First-principles data

compound & space group & functional & mass that the first step takes up as H2 [%] \\
\hline
Sc6Ni2Ru & Immm & r2SCAN meta-GGA & 0.83 \\